Calculated properties

CsLiCdSe2 (P2/c) by PET-MAD-S 1.6 (machine-learned potential) -> energy relative to the I-4m2 order 9.087 meV/atom